Compound & Symmetry & Case & Method & Remark & Result \\
\hline
Sc4ZnAl3 & R-3m & - & DFT (r2SCAN) & - & ΔH_f -0.46 eV/atom \\
Mg2 N1 Sc6 & No. 225 & - & DFT (r2SCAN) & - & unscreened plasma energy of the conduction electrons 1.81 eV; lowest plasmon excitation energy 12.24 eV; quasi-static Q_LSPR (−ε_1/ε_2) at 633 nm 0.48; solar-weighted absorptance of an optically thick sample 44 %; daylight transmittance of a 10 nm film 41 %; ⟨ε_2^inter⟩ (800–2500 nm) 38 \\
Li2 Mg10 Sr1 & No. 69 & - & DFT (r2SCAN) & - & crystallographic density D_x 1.81 g/cc; energy relative to competing phases 22 meV/atom; cohesive energy (E_coh) 1.74 eV/atom; DOS(E_F) 0.57 per eV per atom \\
Ga1 La1 O5 Sr2 & No. 69 & substitutional magnesium on the lanthanum site & hybrid DFT (HSE06) & - & (-/+) charge transition level above the VBM 0.92 eV; (-/+) charge transition level below the CBM 4.07 eV \\
Pt1 Rh3 Sb4 Y1 Zr3 & No. 160 & - & DFT (r2SCAN) & - & G 65 GPa; tensile modulus 167 GPa \\
Ti3VMn2C & F-43m & - & DFT (r2SCAN) & - & crystallographic density D_x 5.54 g/cc; energy relative to competing phases 96 meV/atom; cohesive energy (E_coh) 5.02 eV/atom; DOS(E_F) 0.96 per eV per atom \\
monoclinic NiP2 & No. 15 & - & GAM & - & lowest Γ-point phonon frequency excluding acoustic modes (imaginary reported as negative) 123.8 cm^-1 \\
Ga3 Rh4 Sc2 & No. 12 & - & DFT (r2SCAN) & - & ρλ along the worst axis 25.3 ×10⁻¹⁶ Ω m² \\
Ba2IrO4 & P21/c & 193Ir Mössbauer spectrum & DFT (r2SCAN) & - & chemical isomer shift of Ir relative to iridium metal 1.60 mm/s \\
Co1 Ni1 Si4 & No. 59 & neutral carbon in an interstitial position, cell size N_atoms = 24 & DFT (r2SCAN) & - & D(E) averaged from about 0.4 eV below to about 0.4 eV above E_F 0.213 states/eV per atom \\
Bi1 Br6 Mg1 Rb1 & No. 149 & - & DFT (PBEsol) & - & bulk modulus K 13 GPa \\
Cu8 Ga3 La3 & No. 12 & - & DFT (r2SCAN) & - & R at λ = 450 nm 52 %; R at λ = 550 nm 57 %; R at λ = 633 nm 57 %; R at λ = 650 nm 58 % \\
amorphous Ta38Al31Hf31 oxide & - & - & r2SCAN+rVV10 & a learned potential made the glass & high-frequency relative permittivity (ε_∞) 3.84; ε(0) 14.2 \\
a-Al25Hf12.5O62.5 (at.%) & - & substitutional indium on the aluminum site, site average, E_F = 0 at the valence band edge, reference phases: In (tetragonal), Al (fcc) & DFT (r2SCAN) & the same calculation in HSE06 failed its lab check; a learned potential made the glass & formation energy E^f[X^q] at q = +1 4.21 eV; formation energy E^f[X^q] at q = 0 4.41 eV; formation energy E^f[X^q] at q = -1 8.58 eV; formation energy E^f[X^q] at q = -2 11.76 eV \\
Bi1 Cd2 O6 P1 & No. 36 & - & DFT (PBEsol) & - & ΔH_f -1.69 eV/atom \\
W2Mo2SSe7 & P3m1 & +0.5% biaxial strain in the (0001) plane & rev-vdW-DF2 & - & volume 20.4 Å3/atom \\